Simulation summary

Formula, Symmetry, Method, Result
Na4PbGe2S6, C2, r2SCAN shifted to the HSE06 gap+SOC, n(0) 2.33; optical dielectric constant 5.42; optical constant n at 589 nm 2.50; zero-frequency electronic birefringence Δn(0) 0.076; birefringence at 589 nm 0.066; threshold energy for direct absorption of 1 per micrometer 2.74 eV
Mo2O3(PO4)2, P21/m, r2SCAN shifted to the HSE06 gap, n(0) 1.95; optical dielectric constant 3.82; optical constant n at 589 nm 2.03; zero-frequency electronic birefringence Δn(0) 0.109; birefringence at 589 nm 0.099; Abbe number Vd 15
C11H10N2O6, P-1, r2SCAN+rVV10 shifted to the HSE06 gap, n(0) 1.76; optical dielectric constant 3.11; optical constant n at 589 nm 1.82; zero-frequency electronic birefringence Δn(0) 0.212; birefringence at 589 nm 0.264; Abbe number Vd 16
Tb2O2S, P-3m1, r2SCAN shifted to the HSE06 gap, n(0) 2.17; optical dielectric constant 4.69; optical constant n at 589 nm 2.22; zero-frequency electronic birefringence Δn(0) 0.002; birefringence at 589 nm 0.000; Abbe number Vd 30
CoRuF6, R-3, r2SCAN+U shifted to the HSE06 gap, n(0) 1.73; optical dielectric constant 3.01; optical constant n at 589 nm 1.79; zero-frequency electronic birefringence Δn(0) 0.034; birefringence at 589 nm 0.040; threshold energy for direct absorption of 1 per micrometer 2.42 eV
RbKZnH4, Cmcm, r2SCAN shifted to the HSE06 gap, n(0) 1.67; optical dielectric constant 2.80; optical constant n at 589 nm 1.71; zero-frequency electronic birefringence Δn(0) 0.012; birefringence at 589 nm 0.013; Abbe number Vd 24
Pm2Br5, P21/m, r2SCAN+rVV10 shifted to the HSE06 gap, n(0) 2.34; optical dielectric constant 5.47; optical constant n at 589 nm 2.18; zero-frequency electronic birefringence Δn(0) 0.321; birefringence at 589 nm 0.512; threshold energy for direct absorption of 1 per micrometer 1.10 eV
Y3Si2O8Cl, Pnma, r2SCAN shifted to the HSE06 gap, n(0) 1.79; optical dielectric constant 3.19; optical constant n at 589 nm 1.81; zero-frequency electronic birefringence Δn(0) 0.008; birefringence at 589 nm 0.008; Abbe number Vd 59
Cs2SrP2O6, R-3m, r2SCAN shifted to the HSE06 gap, n(0) 1.70; optical dielectric constant 2.88; optical constant n at 589 nm 1.72; zero-frequency electronic birefringence Δn(0) 0.011; birefringence at 589 nm 0.010; Abbe number Vd 57
CaLaAgS3, Pnma, r2SCAN shifted to the HSE06 gap, n(0) 2.50; optical dielectric constant 6.23; optical constant n at 589 nm 2.67; zero-frequency electronic birefringence Δn(0) 0.009; birefringence at 589 nm 0.028; threshold energy for direct absorption of 1 per micrometer 2.83 eV
LaCuF6, R-3, r2SCAN shifted to the HSE06 gap, n(0) 1.61; optical dielectric constant 2.58; optical constant n at 589 nm 1.64; zero-frequency electronic birefringence Δn(0) 0.018; birefringence at 589 nm 0.022; Abbe number Vd 27
CsInP2Se7, C2, r2SCAN+rVV10 shifted to the HSE06 gap, n(0) 2.47; optical dielectric constant 6.08; optical constant n at 589 nm 2.72; zero-frequency electronic birefringence Δn(0) 0.110; birefringence at 589 nm 0.209; threshold energy for direct absorption of 1 per micrometer 2.51 eV